Simulation summary

ZrV₂Ni₄As₄ [Pm, no. 6]
functional: r²SCAN
cell volume (Z = 1): 161.8 Å³

AgCu₈ [C2/m, no. 12]
functional: r²SCAN
unit cell volume (18 atoms): 218.7 Å³

Ti2GaN [P63/mmc]
functional: revTPSS
unit cell volume (Z = 2): 102.3 Å³

manganese bismuth telluride [R-3m, no. 166]
functional: r²SCAN
unit-cell volume (hexagonal axes): 697.2 Å³
number of atoms in the cell: 21
volume per atom: 33.20 Å³

Na₂ScInSe₄ [P2/m, no. 10]
functional: r²SCAN
cell volume: 188.8 Å³
number of atoms in the cell: 8

Sr3CaMg [C2/m]
functional: r²SCAN
unit cell volume (Z = 4): 921.8 Å³

TaNb3Ni8Cu4 [Fmm2]
functional: r²SCAN
volume of the unit cell (64 atoms): 792.5 Å³
volume per atom: 12.38 Å³

VCu₃ [P4/mmm, no. 123]
functional: r²SCAN
volume of the unit cell: 47.48 Å³
number of formula units Z: 1

molybdenum mononitride [F-43m, no. 216]
functional: PET-OMAD-S (machine-learned potential)
unit cell volume: 97.39 Å³
number of atoms in the cell: 8
volume per atom: 12.17 Å³

KAgTe [P6₃/mmc, no. 194]
functional: PBE
unit cell volume (Z = 2): 198.9 Å³

rock-salt lead telluride
functional: PBEsol
volume of the unit cell: 267.5 Å³
number of formula units Z: 4

Ti₄Mo₄C₃N [I4mm, no. 107]
functional: HSE06
unit cell volume (Z = 2): 290.3 Å³
volume per atom: 12.10 Å³

Ba2Zr3Nb4O18 [P21/c]
functional: r²SCAN
volume of the unit cell (54 atoms): 745.2 Å³

silver indium telluride chalcopyrite
functional: PBE+D3(BJ)
unit cell volume (Z = 4): 531.2 Å³

Na3LuI6 [R3]
functional: WC
unit-cell volume (hexagonal axes, 30 atoms): 1133 Å³

yttrium nickel borocarbide [I4/mmm, no. 139]
functional: PBE+D3
unit cell volume (Z = 2): 127.3 Å³